Calculated properties

At the HSE06 level, Pu3TeBr7 in P3m1 shows a computed Eg (direct) of 2.70 eV.
According to HSE06, VP4O12 in C2/c has a computed Eg of 2.75 eV.
According to r²SCAN, TaOsSb in F-43m has a κph,a (300 K, r2SCAN BTE) of 26.13 W/mK, a component of the lattice thermal conductivity tensor along b at 300 K (DFT-r2SCAN, BTE) of 26.13 W/mK, a c-axis lattice thermal conductivity at 300 K from the Boltzmann transport equation with r2SCAN of 26.13 W/mK, a Λ50 at 300 K (phonon BTE, r2SCAN) of 65.4 nm, a mean κ_lat at 300 K with no phonon–isotope scattering (r2SCAN phonon BTE) of 26.50 W/mK and a relative weight of four-phonon processes in the scattering of heat-conducting phonons at 300 K (r2SCAN Boltzmann transport) of 4.5 %.
According to r²SCAN, TiV2Si6 in C222 has a rigidity modulus of 151 GPa, a Young modulus of 353 GPa, a Poisson ratio of 0.16, a density ρ of 4.53 g/cm^3, a bulk modulus of 174 GPa and an elastic anisotropy index Aᵁ of 0.12.
According to AM05, AgCd2InSe4 in I-42m (remark: doubtful: the gap is so narrow that the bands may be inverted) has a directionally averaged hole effective mass (harmonic mean) of 0.103 mₑ.
At the r2SCAN+U level, CuFeO3 in R-3 shows a convex hull distance ΔE_hull of 32 meV per atom and a density ρ of 5.70 g/cm^3.
At the r2SCAN with HSE06 band edges level, Mg_Cu in Cu2BeSiSe4 in I-42m (Δμ at the growth limit of lowest defect ΔHf) shows a defect formation enthalpy with the Fermi energy at midgap of 1.21 eV.
At the r2SCAN+rVV10 level, K2Tb2US6 in C2/m shows an electron effective mass of 25.00 mₑ.
At the r2SCAN+U level, PbFe3(PO4)(SO4)(OH)6 in R3m shows a mean atoms-in-molecules (AIM) basin volume for Pb of 19.9 Å³, a mean atoms-in-molecules (AIM) basin volume for Fe of 7.5 Å³, a mean atoms-in-molecules (AIM) basin volume for H of 1.7 Å³, a mean atoms-in-molecules (AIM) basin volume for P of 2.8 Å³, a mean atoms-in-molecules (AIM) basin volume for S of 3.5 Å³ and a mean atoms-in-molecules (AIM) basin volume for O of 14.3 Å³.
According to r2SCAN+rVV10, C15H12Br2O3 in P-1 has an effective electron mass m*e (∥ [1−10]) of 20 mₑ.
According to OFR2, Mg5Sc3 in I4/mmm has a N(E) within ~0.4 eV of EF of 0.842 states/eV per atom.
At the r2SCAN+rVV10 level, NH4(HF)4F in I4_1/a shows an in-plane (ab) electron effective mass of 0.62 mₑ and an electron effective mass along c of 0.63 mₑ.
According to r²SCAN, Ti3In2Ga in Cmmm has a modulus of the gallium nuclear quadrupole coupling e²Qq/h of 32.0 MHz and a Ga NQR frequency ν_NQR (highest line) of 16.0 MHz.
At the r²SCAN level, Ga substituting for Al in Ti3Ir2NiAl3 in P-62m (1 in 9) shows a ΔE_sub of 0.14 eV.
According to r²SCAN, CoPdZn2 in P4/mmm has an interband contribution to ε2 at 3 eV of 10 and an interband contribution to ε2 at 5 eV of 7.4.
According to r²SCAN, Sc6GeSe5 in C2/m has a r2SCAN superconducting coherence length in the clean limit of 2894 nm, a r2SCAN London penetration depth λL in the clean limit of 56 nm, a λ⟨ω²⟩ (r2SCAN) of 160 meV² and a logarithmic moment ω_log of the Eliashberg spectral function at the r2SCAN level of 18.4 meV.